r2SCAN-L predicts that NbTiMoCo (space group P4mm, tetragonal) (remark: doubtful: it includes the strain energy of another functional's geometry) has an E_form of -0.14 eV atom⁻¹.
r2SCAN+U predicts that FeTaO4 (space group Pna21, orthorhombic) has an E_form of -2.58 eV atom⁻¹.
r²SCAN gives CsAlF4 (space group I41/a, tetragonal) an E_form of -3.58 eV atom⁻¹.
r2SCAN+rVV10 gives IrO(OH) (space group Pmn21, orthorhombic) an E_form of -0.85 eV atom⁻¹.
r²SCAN predicts that LiNb3O8 (space group P21/c, monoclinic) has an E_form of -2.87 eV atom⁻¹.
r²SCAN predicts that a random alloy of Mo3SeTe3 (space group R-3, rhombohedral) has an E_form of -0.37 eV atom⁻¹.
r²SCAN gives a random alloy of Ba2LaRu0.25Bi0.75O6 (space group P-1, triclinic) an E_form of -2.61 eV atom⁻¹.
HSE predicts that TiVCSi (space group P-3m1, trigonal) (remark: doubtful: it includes the strain energy of another functional's geometry) has an E_form of -0.79 eV atom⁻¹.